Calculated properties

Formula	Space group	Functional	Current-weighted average electron MFP ⟨ℓ⟩ at 300 K [nm]	Conductivity spin polarization (σ_maj − σ_min)/(σ_maj + σ_min) [%]
CoPd8	I4/mmm	PBEsol	34	79